First-principles data

| formula | symmetry | theory | remark | result |
|---|---|---|---|---|
| Sr3BiAs | Pmmn | HSE06 with spin–orbit coupling | - | intrinsic carrier concentration at 600 K 5.3e+15 per cm³; intrinsic carrier concentration at 900 K 2.8e+17 per cm³ |
| TlCuHfSe3 | No. 63 | r2SCAN with spin–orbit coupling | The undoped crystal's own electrons and holes change the coefficient by 10 μV/K or more up to 10¹⁸ per cm³ at 600 K and up to 10¹⁹ at 900 K, and the second set's often at heavier doping and lower temperature too. Those values hang on the gap, and on giving electrons and holes the same relaxation time. r2SCAN usually makes a gap too narrow. HSE06 gives these bands a gap of 1.19 eV | intrinsic carrier concentration at 600 K 1.6e+17 per cm³; intrinsic carrier concentration at 900 K 2.9e+18 per cm³ |
| RuIn3 | No. 136 | HSE06 with spin–orbit coupling | - | intrinsic carrier concentration at 300 K 6.4e+14 per cm³; intrinsic carrier concentration at 600 K 5.9e+17 per cm³; intrinsic carrier concentration at 900 K 8.7e+18 per cm³ |
| MgB9N | R-3m | r2SCAN with spin–orbit coupling | - | intrinsic carrier concentration at 900 K 1.2e+15 per cm³ |